OZn in Pm-3m, no. 221
functional: PBEsol
cell volume: 18.50 Å³
number of formula units Z: 1

ordered Cu2MgHf0.5Ti0.5O4 in C2/c, no. 15
functional: r2SCAN
unit-cell volume (64 atoms): 762.9 Å³

AuCl6CuK2 in I4/mmm, no. 139
functional: r2SCAN+rVV10
volume of the unit cell: 498.6 Å³
number of atoms in the cell: 20

Ba5NaRbSc4Sn4 in I4mm, no. 107
functional: r2SCAN+rVV10
volume of the unit cell: 1177 Å³
number of atoms in the cell: 30
volume per atom: 39.23 Å³